Computed values

formula & space group & functional & result \\
\hline
ScLiTe$_2$ & R$\bar{3}$m & r2SCAN meta-GGA & cell volume (hexagonal axes, Z = 3) 314.8 Å³; volume per atom 26.23 Å³ \\
AlLiK$_2$H$_6$ & Fm$\bar{3}$m & HSE06 hybrid DFT & unit cell volume 472.0 Å³; number of formula units Z 4; volume per atom 11.80 Å³ \\
Hf3In & P63/mmc & r2SCAN meta-GGA & unit cell volume (Z = 2) 172.5 Å³ \\
RaSiSe$_3$ & Pnma & r2SCAN meta-GGA & unit-cell volume (Z = 4) 591.4 Å³ \\
AlW2O6 & P42/mnm & SCAN & conventional cell volume 183.2 Å³; number of formula units Z 2; volume per atom 10.18 Å³ \\
Al$_2$BaTe$_4$ & Cccm & r2SCAN+D4 & volume of the unit cell (Z = 4) 994.8 Å³; volume per atom 35.53 Å³ \\
AlMoSb & I4mm & r2SCAN+SOC & volume of the conventional unit cell (Z = 2) 102.3 Å³; volume per atom 17.04 Å³ \\
WZnO$_4$ & I4$_1$/a & HSE06 hybrid DFT & volume of the conventional unit cell 277.0 Å³; number of atoms in the cell 24 \\
Al$_5$RhRu$_4$ & P4/m & DFT (PBEsol) & volume of the conventional unit cell (10 atoms) 131.6 Å³; volume per atom 13.16 Å³ \\
MgAlO$_4$B & Ccc2 & r2SCAN meta-GGA & conventional cell volume 620.5 Å³; number of formula units Z 8 \\
Ga$_4$ScY$_3$O$_{12}$ & Pm & r2SCAN meta-GGA & conventional cell volume 214.9 Å³; number of atoms in the cell 20 \\
CdSiN$_2$ & Pna2$_1$ & HSE06 hybrid DFT & conventional cell volume 188.8 Å³; number of atoms in the cell 16; volume per atom 11.80 Å³ \\
LaTl$_2$LiCl$_6$ & P2$_1$/c & r2SCAN+rVV10 & cell volume 555.0 Å³; number of formula units Z 2 \\
In$_6$CdZn$_2$Y$_3$ & C2/m & r2SCAN meta-GGA & unit cell volume 549.7 Å³; number of atoms in the cell 24 \\
ZnCa$_4$ & I4/m & PET-OMAD-S (machine-learned potential) & volume of the conventional unit cell (10 atoms) 336.1 Å³ \\
Ru$_8$Nb & I4/mmm & GFN1-xTB (tight binding) & volume of the unit cell 257.5 Å³; number of atoms in the cell 18 \\
monoclinic InGaO3 & C2/m & PET-MAD-S 1.6 (machine-learned potential) & cell volume V 246.0 Å³; number of atoms in the cell 20; volume per atom 12.30 Å³ \\
B$_2$S$_3$ & P$\bar{6}$c2 & vdW-DF3-opt2 & volume of the unit cell 1282 Å³; number of atoms in the cell 70 \\
V$_2$Nb$_2$Eu & P$\bar{3}$m1 & r2SCAN meta-GGA & unit-cell volume 904.8 Å³; number of formula units Z 8 \\
AuPd2In & P-3m1 & r2SCAN meta-GGA & volume of the unit cell 69.02 Å³; number of formula units Z 1 \\
Zn$_3$Cd$_3$S$_5$Se & P3m1 & PET-OMAD-S (machine-learned potential) & unit-cell volume (12 atoms) 269.4 Å³ \\
NiAg2 & Immm & EAM (force field) & volume of the conventional unit cell (6 atoms) 92.59 Å³; volume per atom 15.43 Å³ \\
B$_2$PSb & R3m & r2SCAN meta-GGA & cell volume (hexagonal axes, 12 atoms) 178.0 Å³; volume per atom 14.83 Å³ \\
Al$_3$In$_4$P$_6$Sb & R3m & PET-OMAD-S (machine-learned potential) & volume of the conventional unit cell (hexagonal axes, 42 atoms) 1023 Å³; volume per atom 24.36 Å³ \\
SnIrNi & P6$_3$/mmc & r2SCAN meta-GGA & volume of the unit cell 88.02 Å³; number of formula units Z 2 \\
InAlZn$_3$Pt$_3$ & Amm2 & DFT (PBE) & conventional cell volume (Z = 2) 252.9 Å³ \\
NaCl-type SnTe & - & rev-vdW-DF2 & unit cell volume 258.6 Å³; number of formula units Z 4 \\
CaSi$_2$ & Pnma & DFT (PBEsol) & unit cell volume 517.0 Å³; number of formula units Z 8 \\
YbAs$_2$O$_6$ & P$\bar{3}$1m & r2SCAN meta-GGA & volume of the conventional unit cell 104.7 Å³; number of atoms in the cell 9 \\
ZrTiAs & I4/mmm & r2SCAN+SOC & volume of the unit cell 212.3 Å³; number of formula units Z 4 \\
Na$_4$H$_2$O$_2$BrCl & Pm & DFT-LDA & conventional cell volume 146.2 Å³; number of formula units Z 1; volume per atom 14.62 Å³ \\
Ca2SnS4 & I-42d & r2SCAN+rVV10 & cell volume V 745.4 Å³; number of atoms in the cell 28; volume per atom 26.62 Å³ \\